Computed values

[HSE06] orthorhombic SrB2S4 (Cccm, orthorhombic): computed min. direct gap = 3.49 eV, computed SOC-corrected band gap = 3.46 eV
[HSE06] rhombohedral Pb2TeS (R-3m, rhombohedral): computed min. direct gap = 0.99 eV, computed SOC-corrected band gap = 0.26 eV, computed Eg^dir (with SOC) = 0.28 eV
[HSE06] triclinic C12H8Cl2CoN4S2 (P-1, triclinic): computed min. direct gap = 2.82 eV
[HSE06] orthorhombic FeAm2SbO7 (Imma, orthorhombic): computed min. direct gap = 2.20 eV
[r²SCAN] cubic CaPtZn4 (F-43m, cubic): computed min. direct gap = 1.02 eV, computed SOC-corrected band gap = 0.13 eV
[HSE06] KBa2ReO6 (P21/c): computed min. direct gap = 3.60 eV
[HSE06] monoclinic MgCl2·10H2O (C2/m, monoclinic): computed min. direct gap = 6.56 eV, computed SOC-corrected band gap = 6.54 eV
[HSE06] monoclinic Ga2IrO6 (C2, monoclinic): computed min. direct gap = 1.49 eV, D_calc = 7.74 g/cm³, decomposition energy (negative if stable) = 167 meV atom⁻¹
[HSE06] BaW6O12 (R-3): computed min. direct gap = 3.05 eV
[HSE06] monoclinic Sr3AsN (C2/m, monoclinic): computed min. direct gap = 0.94 eV, computed SOC-corrected band gap = 0.94 eV
[HSE06] rhombohedral Pu2TeF4 (R-3m, rhombohedral): computed min. direct gap = 1.36 eV
[HSE06] monoclinic BSe2 (P2_1/c, monoclinic): computed min. direct gap = 2.67 eV, computed SOC-corrected band gap = 2.61 eV